Simulation summary

Compound; Symmetry; Theory; Result
monoclinic Ga2Zn3Ag3; C2/m, no. 12; r²SCAN; "electrons per atom (filled shells, Ag 4d) 9.8; band centre from the Fermi level (filled shells, Ag 4d) -5.42 eV; electrons per atom (filled shells, Zn 3d) 10; band centre from the Fermi level (filled shells, Zn 3d) -7.86 eV; electrons per atom (filled shells, Ga 4s) 1.5; band centre from the Fermi level (filled shells, Ga 4s) -6.29 eV"
monoclinic SnIn2Ag8; C2/m, no. 12; r²SCAN; "electrons per atom (filled shells, Sn 5s) 1.7; band centre from the Fermi level (filled shells, Sn 5s) -7.51 eV; electrons per atom (filled shells, Sn 5p) 3.2; band centre from the Fermi level (filled shells, Sn 5p) -3.35 eV"
AuGaO2; R-3m; r²SCAN; "electrons per atom (filled shells, Au 5d) 9.5; band centre from the valence band top (filled shells, Au 5d) -3.48 eV; electrons per atom (filled shells, Ga 4s) 0.5; band centre from the valence band top (filled shells, Ga 4s) -7.99 eV; electrons per atom (filled shells, Ga 4p) 0.7; band centre from the valence band top (filled shells, Ga 4p) -6.00 eV"
tetragonal AgTaZr; P4/nmm, no. 129; r²SCAN; "electrons per atom (filled shells, Zr 4d) 3.1; band centre from the Fermi level (filled shells, Zr 4d) -1.78 eV; electrons per atom (filled shells, Ta 5d) 4.1; band centre from the Fermi level (filled shells, Ta 5d) -1.63 eV; electrons per atom (filled shells, Ag 4d) 9.7; band centre from the Fermi level (filled shells, Ag 4d) -5.35 eV"
tetragonal BiPt6Mg; P4/mmm, no. 123; r²SCAN; "electrons per atom (filled shells, Pt 5d) 9.1; band centre from the Fermi level (filled shells, Pt 5d) -3.27 eV; electrons per atom (filled shells, Bi 6s) 1.8; band centre from the Fermi level (filled shells, Bi 6s) -11.33 eV; electrons per atom (filled shells, Bi 6p) 2.9; band centre from the Fermi level (filled shells, Bi 6p) -5.52 eV"
tetragonal Cu2ScY; P4/mmm, no. 123; r²SCAN; "electrons per atom (filled shells, Y 4d) 2.4; band centre from the Fermi level (filled shells, Y 4d) -2.16 eV; electrons per atom (filled shells, Sc 3d) 1.8; band centre from the Fermi level (filled shells, Sc 3d) -1.68 eV; electrons per atom (filled shells, Cu 3d) 9.7; band centre from the Fermi level (filled shells, Cu 3d) -3.24 eV"
Ni2AuAl; Pmmn; r²SCAN; "electrons per atom (filled shells, Ni 3d) 8.9; band centre from the Fermi level (filled shells, Ni 3d) -1.59 eV; electrons per atom (filled shells, Au 5d) 9.6; band centre from the Fermi level (filled shells, Au 5d) -5.61 eV; electrons per atom (filled shells, Al 3p) 2.5; band centre from the Fermi level (filled shells, Al 3p) -4.26 eV"
La5Cu4As4O4Cl2; I4/mmm; r²SCAN; "electrons per atom (filled shells, La 5d) 1.4; band centre from the Fermi level (filled shells, La 5d) -3.73 eV; electrons per atom (filled shells, La 4f) 0.2; band centre from the Fermi level (filled shells, La 4f) -2.89 eV; electrons per atom (filled shells, Cu 3d) 9.7; band centre from the Fermi level (filled shells, Cu 3d) -3.09 eV"